{"compound": "KMnP (potassium manganese phosphide)", "space_group": "P4/nmm", "method": "r2SCAN", "cell volume V (6 atoms) [Å³]": 136.6}
{"compound": "cubic As2Si", "method": "vdW-DF2", "cell volume V (12 atoms) [Å³]": 260.5}
{"compound": "Hf2OsTe2 (hafnium osmium telluride)", "space_group": "R-3m", "method": "r2SCAN", "cell volume V (hexagonal axes) [Å³]": 394.5, "number of formula units Z": 3}
{"compound": "CuGeAsSe", "space_group": "R3m", "method": "r2SCAN", "cell volume V (hexagonal axes) [Å³]": 260.9, "number of formula units Z": 3, "volume per atom [Å³]": 21.74}